Task: estimate the PBEsol result for Al2O3: α-Al2O3 with 1 C and 1 N added, and 1 Al and 2 O removed, structure 755c89.
Answer: E − E_initial -1.16 eV

Q: What does r2SCAN give for Si: the Si(001) surface with 3 N and 2 O added, structure fdc84d?
A: The E − E_initial is -5.67 eV.

Q: What does PBEsol give for AlN: AlN with 1 O and 2 Si added, and 2 Al removed, in charge state −2, structure 33f1de?
A: The E − E_initial is -1.72 eV.

Task: estimate the PBEsol result for HfO2: polar orthorhombic HfO2 with 2 La and 2 H added, and 2 Hf and 1 O removed, in charge state −2, structure 57f589.
Answer: E − E_initial 0.15 eV

Q: What does PBEsol give for MoS2: monolayer MoS2 with 1 Mo and 3 Si added, structure 06b8e2?
A: The E − E_initial is -2.61 eV.

Q: What does r2SCAN give for Cu: the Cu(111) surface with 1 Cu, 2 O and 1 S added, structure e35e62?
A: The E − E_initial is -1.74 eV.